DFT results

| crystal | space group | case | theory | remark | result | experiment |
|---|---|---|---|---|---|---|
| Mn₄GeP | Pnma | - | r²SCAN | - | net spin moment 0.27 μB/atom | - |
| post-perovskite NaCoF₃ | - | - | r²SCAN+U shifted to the HSE06 gap | - | n(0) 1.48; electronic dielectric constant 2.18; n(589 nm) 1.49; long-wavelength birefringence 0.017; birefringence (λ = 589 nm) 0.018; Abbe's number 73 | NaCoF3 (Pnma): refractive index 1.455 (at 589 nm) |
| SrAg₂RuF₈ | P2/m | - | r²SCAN | - | formation enthalpy -2.27 eV/atom | - |
| Cs₅SbS₄F₂ | Amm2 | - | r²SCAN+rVV10 | - | conduction-band effective mass 1.00 m0 | - |
| Sc₃Fe₈Zn | R3m | - | r²SCAN | metallic, and in good metals electrons carry most of the heat | bulk modulus divided by modulus of rigidity 1.83; longitudinal sound velocity vL 5.75 km s⁻¹; sound velocity vT (shear mode) 3.23 km s⁻¹; Debye sound velocity vD 3.60 km s⁻¹; TD 442 K; lower limit of lattice thermal conductivity 1.2 W/mK | - |
| perovskite ThTaN₃ | - | - | r²SCAN+rVV10 | - | shear modulus of elasticity 154 GPa; Young's modulus 386 GPa | - |
| Mg₂MoCo₅B₂ | P4/mbm | - | r²SCAN | - | net spin moment 0.02 μB/atom | - |
| LiGd₄CuO₈ | Cmmm | - | r²SCAN | - | net spin moment 0.00 μB/atom | - |
| BaMo(PO₄)₂ | P3̄ | - | r²SCAN+U | - | E_VBM − E_VBM(opposite spin) 1.29 eV; opposite-spin CBM relative to the overall CBM 1.23 eV | - |
| NaLiNi(PO₄)F | P2₁/c | - | r²SCAN+U | - | highest lattice vibrational frequency 1165 cm^-1; maximum longitudinal phonon frequency at the Gamma point 1162 cm^-1; phonon band center 420 cm^-1; Debye temperature ΘD based on the mean phonon frequency ⟨ω⟩ 806 K; width of the largest phonon bandgap 322 cm^-1; zero-point vibrational energy 78.1 meV per atom | - |
| MoN₂ | P6̄m2 | - | the RPA on formation and cohesion (on r²SCAN's orbitals) | - | formation energy in the random phase approximation -0.20 eV/atom; cohesive energy E_coh from ACFDT-RPA 5.50 eV/atom | - |
| orthorhombic-II HfO₂ | - | positive charge carriers (holes) | HSE06 + spin-orbit coupling | - | peak relaxation-time-normalized power factor at 300 K 23 ×10¹⁰ W/(m K² s); peak relaxation-time-normalized power factor at 600 K 55 ×10¹⁰ W/(m K² s); peak relaxation-time-normalized power factor at 900 K 74 ×10¹⁰ W/(m K² s) | - |
| Ag2CdSiTe2Se2 | Fmm2 | - | r²SCAN+rVV10 and r²SCAN | signs depend on the cell's orientation | piezoelectric tensor component e15 -0.17 C/m2; piezoelectric tensor component e24 0.12 C/m2; piezoelectric tensor component e31 -0.16 C/m2; piezoelectric tensor component e32 0.12 C/m2; piezoelectric tensor component e33 -0.01 C/m2 | - |
| ZnNiFe₄O₈ | R3m | - | r²SCAN+U | - | 2p-projected electron count per O site in the occupied bands 5.2; occupied O 2p band center relative to the valence band maximum -3.27 eV | - |
| Ba2Cu2NiF12 | P-1 | - | r²SCAN+U | - | shear modulus of elasticity 29.0 GPa; Young's modulus 75.1 GPa; Poisson's ratio 0.29; volumetric mass density 5.11 g/cm^3; bulk modulus B 59.1 GPa; AU 0.76 | - |
| La₆Al₃Zn₂Cd | Cmmm | - | GGA-PBEsol | - | N(E) within ~0.4 eV of EF 0.811 states/eV per atom; Hill shear modulus 24.15 GPa; VRH Young's modulus 62.59 GPa; Γ-point frequency of the computational cell's topmost phonon branch 226.0 cm^-1; energy relative to the composition-weighted average of La₂AlCd and La₂AlZn in their P4/mmm forms 7.588 meV per atom; polycrystalline Poisson's ratio ν (Hill average) 0.296 | - |
| K₃EuSi₃O₈(OH)₂ | Pnma | - | r²SCAN | - | conduction-band effective mass 14.00 m0 | - |
| Ba₅Sb₂Te | Cmcm | - | r²SCAN+rVV10 | - | formation enthalpy -1.33 eV/atom | - |
| Ca₃Ga₂Al₄ | C2/m | - | r²SCAN | - | ε″ (interband, 0.5 eV) 58; ε″ (interband, 0.75 eV) 36; ε″ (interband, 1 eV) 20; ε″ (interband, 1.25 eV) 22; ε″ (interband, 1.5 eV) 29; ε″ (interband, 2 eV) 25 | - |
| tetragonal SnO₂ (100) grown on monoclinic HfSe₃ (001) | - | - | r²SCAN+rVV10 with HSE06 band edges | - | ΔEv (SnO₂ relative to HfSe₃) -2.98 eV; ΔEc (SnO₂ relative to HfSe₃) -0.95 eV | - |
| Sr₄RhAg₂ | - | thin (110)-oriented layer, about 13 Å thick (on the ordered crystal's own axes), with Ca for the outermost Sr | r²SCAN | - | N(E) within ~0.2 eV of EF 0.630 states/eV per atom | - |
| monoclinic Li₂CO₃ | - | free carriers (electrons) | HSE06 + spin-orbit coupling | - | thermopower at 300 K for a doping level of 1e+18 cm⁻³ -614 μV K⁻¹; thermopower at 300 K for a doping level of 1e+19 cm⁻³ -416 μV K⁻¹; thermopower at 300 K for a doping level of 1e+20 cm⁻³ -220 μV K⁻¹; thermopower at 300 K for a doping level of 1e+21 cm⁻³ -62 μV K⁻¹ | - |
| SmPtGe | Pmmn | - | r²SCAN | - | Sm-5d N(EF) per eV per Sm atom 0.36; Pt-5d N(EF) per eV per Pt atom 0.17; Ge-4s N(EF) per eV per Ge atom 0.017; Ge-4p N(EF) per eV per Ge atom 0.26 | - |
| CsNa₂BSe₃ | Pmmn | - | r²SCAN + spin-orbit coupling | - | valence-band spin splitting 0.00 meV; linear-in-k valence-band spin-splitting parameter 0.00 eV Å; spin splitting ΔCB 0.00 meV; linear spin-splitting coefficient of the conduction band 0.00 eV Å | - |